Calculated properties

triclinic KCe(SO4)2 (P-1) by r2SCAN+U => site moments (Ce) 0.96 μB
orthorhombic TaW3 (Cmcm) by DFT-r2SCAN => rms displacement along one axis at 298 K (Ta) 0.047 Å, rms displacement along one axis at 298 K (W) 0.047 Å